Computed values

[PBEsol] gamma-trisilicon tetranitride in #227: volume of the unit cell (56 atoms) = 464.9 Å³
[r²SCAN+rVV10] YAg2Si2 in #139: volume of the unit cell (10 atoms) = 181.8 Å³
[rev-vdW-DF2] WMoP2I2 in #187: volume of the unit cell = 129.6 Å³, number of formula units Z = 1, volume per atom = 21.60 Å³
[r2SCAN] HfTiC in #59: volume of the unit cell = 88.98 Å³, number of formula units Z = 2